DFT results

DFT-r2SCAN gives CaReN2 [P4/mmm, no. 123] an abs. cross section per particle volume (small sphere in water, 400–700 nm) of 20 μm²/μm³ and an abs. cross section per particle volume (small sphere in water, 700–1350 nm) of 8.1 μm²/μm³.
DFT-r2SCAN gives La2Pd6B [P-3m1, no. 164] an abs. cross section per particle volume (small sphere in water, 400–700 nm) of 12 μm²/μm³ and an abs. cross section per particle volume (small sphere in water, 700–1350 nm) of 4.7 μm²/μm³.
DFT-r2SCAN gives Mg2VIr3 [Cmmm, no. 65] an abs. cross section per particle volume (small sphere in water, 400–700 nm) of 8.0 μm²/μm³ and an abs. cross section per particle volume (small sphere in water, 700–1350 nm) of 3.1 μm²/μm³.
DFT-r2SCAN predicts that Ti6FeRu5 [Immm, no. 71] has an abs. cross section per particle volume (small sphere in water, 400–700 nm) of 6.5 μm²/μm³ and an abs. cross section per particle volume (small sphere in water, 700–1350 nm) of 2.6 μm²/μm³.
DFT-r2SCAN gives Pt2AsTe [P-6m2, no. 187] an abs. cross section per particle volume (small sphere in water, 400–700 nm) of 22 μm²/μm³ and an abs. cross section per particle volume (small sphere in water, 700–1350 nm) of 3.3 μm²/μm³.
DFT-r2SCAN gives LiCa2Pt4Ge3 [P-4m2] an abs. cross section per particle volume (small sphere in water, 400–700 nm) of 25 μm²/μm³ and an abs. cross section per particle volume (small sphere in water, 700–1350 nm) of 6.8 μm²/μm³.
DFT-r2SCAN predicts that Zr3Pd2In3 [P-62m, no. 189] has an abs. cross section per particle volume (small sphere in water, 400–700 nm) of 15 μm²/μm³ and an abs. cross section per particle volume (small sphere in water, 700–1350 nm) of 3.8 μm²/μm³.
DFT-r2SCAN predicts that VGe [P213, no. 198] has an abs. cross section per particle volume (small sphere in water, 400–700 nm) of 13 μm²/μm³ and an abs. cross section per particle volume (small sphere in water, 700–1350 nm) of 4.9 μm²/μm³.
DFT-r2SCAN gives LaMgZn2Al [I-4m2] an abs. cross section per particle volume (small sphere in water, 400–700 nm) of 16 μm²/μm³ and an abs. cross section per particle volume (small sphere in water, 700–1350 nm) of 5.7 μm²/μm³.
DFT-r2SCAN predicts that YMgPd4In2 [R-3m] has an abs. cross section per particle volume (small sphere in water, 400–700 nm) of 28 μm²/μm³ and an abs. cross section per particle volume (small sphere in water, 700–1350 nm) of 5.2 μm²/μm³.
DFT-r2SCAN gives ZrCoZnIn [F-43m, no. 216] an abs. cross section per particle volume (small sphere in water, 400–700 nm) of 12 μm²/μm³ and an abs. cross section per particle volume (small sphere in water, 700–1350 nm) of 4.0 μm²/μm³.
DFT-r2SCAN gives Sc3ZrB8 [P6/mmm] an abs. cross section per particle volume (small sphere in water, 400–700 nm) of 12 μm²/μm³ and an abs. cross section per particle volume (small sphere in water, 700–1350 nm) of 13 μm²/μm³.